Computed values

* Cs3DyEr2Se6 (space group C2/m): r2SCAN+rVV10 formation energy -2.04 eV per atom
* monoclinic PtTeO<sub>4</sub> (space group C2/c, monoclinic): HSE06 calculated least direct gap 2.05 eV